First-principles data

We ran r2SCAN meta-GGA on NiP2Si [P-4m2] (-0.5% biaxial strain in the (001) plane) and found that its DOS within ~0.2 eV of E_F is 0.375 states/eV per atom, its Fermi velocity averaged over the Fermi surface is 5.180 10⁵ m/s, its ΔE vs. the undeformed cell is 0.327 meV atom⁻¹ and its mean in-plane stress (negative in compression) is -0.724 GPa.